formula; space group; functional; remark; result
Mg2STe; P1; PBEsol; -; "conventional cell volume 439.1 Å³; number of formula units Z 4"
Sn₂SSe₃; #164; PET-OMat-S+D3(BJ) (machine-learned potential); -; cell volume V (12 atoms) 297.7 Å³
Sr2ZrNbO6; P4/mmm; PBE; -; unit cell volume (Z = 1) 139.8 Å³
cubic double perovskite Sr₂AlNbO₆; -; r2SCAN; -; "cell volume 472.6 Å³; number of atoms in the cell 40"
Hf3N4; Fd-3m; PBE; -; unit cell volume (Z = 8) 753.0 Å³
TaV₂Co₅; #65; PBEsol; -; volume of the unit cell (Z = 2) 185.0 Å³
HfPd2Cu; I4/mmm; PBEsol; -; conventional cell volume (Z = 2) 119.4 Å³
AlIn₂Se₂S₂; #12; r2SCAN; -; unit cell volume (14 atoms) 309.9 Å³
Au8Al; I4/mmm; r2SCAN; -; "cell volume V 309.6 Å³; number of atoms in the cell 18"
YAgGa₆; #123; r2SCAN; -; "cell volume V 152.9 Å³; number of formula units Z 1; volume per atom 19.11 Å³"
TiWO₅; #51; CHGNet 0.3.0 (machine-learned potential); -; "volume of the unit cell 169.5 Å³; number of atoms in the cell 14"
YAgO₂; #166; r2SCAN; -; "volume of the conventional unit cell (hexagonal axes) 197.9 Å³; number of atoms in the cell 12"
Hf₂ZrTaO₈; #38; PBEsol; -; "unit-cell volume 259.9 Å³; number of formula units Z 2"
zinc-blende ZnO; -; WC; -; "conventional cell volume 94.05 Å³; number of atoms in the cell 8"
LiNiF4; Cmc21; r2SCAN+U; -; unit-cell volume (24 atoms) 268.6 Å³
Al₅As₄Sb; #166; r2SCAN; -; volume of the conventional unit cell (hexagonal axes, 30 atoms) 578.7 Å³
Na₄Ag₃Cl₇; #139; r2SCAN+rVV10; -; cell volume (28 atoms) 593.6 Å³
Hf₂Zr₂SeS₃Te₄; #8; r2SCAN+D3(BJ); -; "volume of the unit cell 642.6 Å³; number of formula units Z 2; volume per atom 26.78 Å³"
AgCd2AlSe4; P1; r2SCAN; -; "cell volume 214.3 Å³; number of atoms in the cell 8"
LaPdCuLi; #160; PET-OMat-S (machine-learned potential); -; volume of the unit cell (hexagonal axes, 12 atoms) 243.2 Å³
Ti₂TaV₃C₄; #164; PBEsol; -; "volume of the conventional unit cell 113.6 Å³; number of atoms in the cell 10"
TaWCo6; P4/mmm; r2SCAN; -; "cell volume 91.89 Å³; number of atoms in the cell 8"
spinel Sn3N4; Fd-3m; OFR2; -; "unit-cell volume 740.9 Å³; number of atoms in the cell 56"
EuBe3O4; P-62c; PBE; -; "cell volume V 165.1 Å³; number of atoms in the cell 16; volume per atom 10.32 Å³"
RbLiTe; P4/nmm; PET-OMat-S (machine-learned potential); -; "unit-cell volume 197.8 Å³; number of formula units Z 2"
Mg₃HgS₂Te₂; #156; PET-OMat-S (machine-learned potential); -; "volume of the conventional unit cell 232.3 Å³; number of formula units Z 1; volume per atom 29.04 Å³"
WMoS3Se; P3m1; LDA; -; "volume of the unit cell 105.4 Å³; number of atoms in the cell 6"
8H-ZnS; #186; MACE-MPA-0 (machine-learned potential); -; "conventional cell volume 323.5 Å³; number of formula units Z 8"
Na₂PdTe₂; #36; r2SCAN; -; "cell volume 550.2 Å³; number of formula units Z 4; volume per atom 27.51 Å³"
RhIrS₃; #29; r2SCAN+rVV10; -; "unit cell volume (20 atoms) 312.8 Å³; volume per atom 15.64 Å³"
Mg2Mn3O7; P-1; r2SCAN; -; unit cell volume (Z = 2) 253.2 Å³
La₂NiTiO₆; #225; CHGNet 0.3.0 (machine-learned potential); not the ground state; "cell volume V 487.3 Å³; number of atoms in the cell 40; volume per atom 12.18 Å³"